crystal & symmetry & system & method & remark & maximum stable defect charge q [e] \\
\hline
monoclinic ZrO2 & P21/c & N on O's site next to Ta on Zr's site & HSE06 & N_O–Ta_Zr(+8) may not be converged; shallow levels aren't counted & 8 \\